1. Pd3Sn2Te2 in P21/c: DFT (r2SCAN) volume per atom 23 Å³/atom
2. lacunar spinel GaTa4Se8(100) surface, 4 Se termination above 2 Ta: DFT (r2SCAN) isotropic surface stress f (tensile positive) 1.0 N/m